Calculated properties

With r2SCAN+rVV10, we obtain for CuPt-type As2GaIn a unit cell volume (hexagonal axes) of 303.6 Å³, a number of atoms in the cell of 12 and a volume per atom of 25.30 Å³. With DFT-r2SCAN, we obtain for Cu7Pt (Fm-3m) a unit cell volume of 385.0 Å³ and a number of formula units Z of 4. Calculations on IrLaN2Sr (I4mm) with DFT-r2SCAN yield a unit cell volume of 183.4 Å³ and a number of atoms in the cell of 10. Calculations on Si5Sn (P3m1) with DFT-PBE yield a unit cell volume of 136.6 Å³ and a number of atoms in the cell of 6. Calculations on AgSbO3 (silver antimonate) (F-43m) with DFT-r2SCAN yield a unit cell volume (80 atoms) of 1086 Å³. Calculations on Pb2CuTeO6 (I4/m) with SevenNet-0 (machine-learned potential) yield a unit cell volume (20 atoms) of 268.4 Å³. Calculations on Li3TlN (P3m1) with r2SCAN+rVV10 yield a unit cell volume (10 atoms) of 142.7 Å³ and a volume per atom of 14.27 Å³. Calculations on Au2BiCu2Sn (Fmm2) with DFT-PBEsol yield a unit cell volume (24 atoms) of 449.4 Å³. Calculations on antiperovskite La3InN (Pm-3m) with SevenNet-l3i5 (machine-learned potential) yield a unit cell volume of 136.0 Å³ and a number of atoms in the cell of 5. With revTPSS, we obtain for C15 Fe2Y a unit cell volume of 371.3 Å³, a number of atoms in the cell of 24 and a volume per atom of 15.47 Å³. With r2SCAN+rVV10, we obtain for NiPd2 (P-3m1) a unit cell volume (3 atoms) of 40.91 Å³ and a volume per atom of 13.64 Å³. With DFT-r2SCAN, we obtain for Nb2ScSi2 (P4/mbm) a unit cell volume (Z = 2) of 164.3 Å³.